Calculated properties

Ca3Ga in P42/n by r2SCAN -> average volume per atom 32.9 Å³ per atom
Mg6IrAg5 in Immm by r2SCAN -> average volume per atom 17.4 Å³ per atom
Ta2Fe in I4/mmm by r2SCAN -> average volume per atom 15.8 Å³ per atom
Hf2Zr2FeCoNi2 in Amm2, superlattice with a 2 + 2 repeat by SevenNet-0 (machine-learned potential) -> average volume per atom 16.3 Å³ per atom
AgSn in R-3m by revTPSS -> average volume per atom 20.9 Å³ per atom
K8AuO3 in R-3m by r2SCAN+rVV10 -> average volume per atom 38.2 Å³ per atom
Ta2TiNb3Mo10 in Amm2 by MACE-MPA-0 (machine-learned potential) -> average volume per atom 16.5 Å³ per atom
CuZnMnGaO4 in I-4 by r2SCAN+U -> average volume per atom 12.2 Å³ per atom